Calculated properties

According to HLE17, C6H15Cl3CuN2O [Pna2_1, #33] (at 1.5 GPa) has a largest spin moment on one atom of 0.501 μB.
According to hybrid DFT (HSE06), CsGdSe2 [P63/mmc] (on the lattice of CsGdS2) has a largest spin moment on one atom of 6.868 μB.
According to hybrid DFT (HSE06), Ca2FeO3 [P-3m1, #164] has a largest spin moment on one atom of 3.655 μB.
According to hybrid DFT (HSE06), Sr2IrInO6 [C2/m] has a largest spin moment on one atom of 1.275 μB.